We ran r2SCAN+rVV10 shifted to the HSE06 gap on RePCl$_9$ (space group P$\bar{1}$) and found that its refractive index at long wavelengths is 1.93, its electronic permittivity is 3.73, its refractive index at 589 nm is 1.99, its birefringence at long wavelengths is 0.047, its birefringence at 589 nm is 0.060 and its Abbe number is 16.

We ran r2SCAN+rVV10 shifted to the HSE06 gap on SnRb$_2$S$_3$ (space group C2/m) and found that its refractive index at long wavelengths is 1.98, its electronic permittivity is 3.90, its refractive index at 589 nm is 2.05, its birefringence at long wavelengths is 0.113, its birefringence at 589 nm is 0.129 and its Abbe number is 16.